First-principles data

Task: estimate the r²SCAN+rVV10 result for NbBr4 in C2/m, monoclinic.
Answer: highest phonon frequency 323 cm-1, highest longitudinal phonon frequency at gamma 323 cm-1, mean phonon frequency 136 cm-1, Debye temperature of the mean phonon frequency 261 K, widest phonon gap 9 cm-1 and zero point energy 25.3 meV/atom

Q: What does r²SCAN+rVV10 shifted to the HSE06 gap give for C34H20F4O2 in P-1, triclinic?
A: The theoretical onset above band gap is 0.01 eV, the onset of direct absorption at 10 per μm is 1.59 eV and the efficiency of an ideal solar cell 0.5 μm thick by direct absorption is 29.0 %.

Q: What does r²SCAN give for Ti2CoGa2 in I41/amd, tetragonal?
A: The mean interband ε2 from 800 to 2500 nm is 23.

Task: estimate the HSE06 + SOC result for CdS0.5625Se0.4375/MgSe on CdS0.375Se0.625(001).
Answer: electron barrier from the first layer into the second 1.237 eV, hole barrier from the first layer into the second 0.509 eV, theoretical first layer's gap 1.699 eV and theoretical second layer's gap 3.445 eV